orthorhombic CuGaSeTe (I2_12_12_1, no. 24); DFT (r2SCAN); unit cell volume (Z = 4): 392.7 Å³
orthorhombic Ge2N2O (Cmc2_1, no. 36); MACE-MPA-0 (machine-learned potential); unit cell volume: 283.1 Å³; number of formula units Z: 4
tetragonal ordered SrZr0.5Ti0.5O3 (P4/mcc, no. 124); optB88-vdW; unit cell volume (20 atoms): 263.5 Å³; volume per atom: 13.17 Å³
orthorhombic caesium telluride (Pnma, no. 62); DFT (r2SCAN); unit cell volume: 638.6 Å³; number of formula units Z: 4
orthorhombic ordered RhCd0.5Zn1.5 (Cmmm, no. 65); DFT (PBEsol); unit cell volume (12 atoms): 170.4 Å³; volume per atom: 14.20 Å³
trigonal lanthanum yttrium oxide (P3m1, no. 156); DFT (r2SCAN); unit cell volume: 74.94 Å³; number of atoms in the cell: 5
TaW3 (Fm-3m); DFT (PBE); unit cell volume (Z = 4): 265.9 Å³; volume per atom: 16.62 Å³
tetragonal Ba2TiTaO6 (P4/mmm, no. 123); DFT (PBE); unit cell volume (Z = 1): 136.7 Å³; volume per atom: 13.67 Å³
cubic SiGe (Fm-3m, no. 225); GFN1-xTB (tight binding); unit cell volume: 147.4 Å³; number of formula units Z: 4; volume per atom: 18.42 Å³
cubic BaSbO3 (Fm-3m, no. 225); DFT (r2SCAN); unit cell volume (Z = 8): 610.8 Å³; volume per atom: 15.27 Å³
orthorhombic Au4In3Sn (Pmm2, no. 25); PET-OMat-S (machine-learned potential); unit cell volume (8 atoms): 175.8 Å³
hexagonal Cu3Al (P6_3/mmc, no. 194); r2SCAN+D3(BJ)-ATM; unit cell volume (Z = 2): 95.33 Å³
tetragonal Ca2Mn2ZnAs2O2 (I4/mmm, no. 139); DFT (r2SCAN); unit cell volume: 293.4 Å³; number of formula units Z: 2
Cd3SSeTe (Imm2); DFT (r2SCAN); unit cell volume: 356.0 Å³; number of formula units Z: 2
cubic K2WTlF6 (Fm-3m, no. 225); rev-vdW-DF2; unit cell volume (Z = 4): 818.5 Å³
ZrTi2WC4 (C2/m); SevenNet-l3i5 (machine-learned potential); unit cell volume: 176.4 Å³; number of atoms in the cell: 16; volume per atom: 11.02 Å³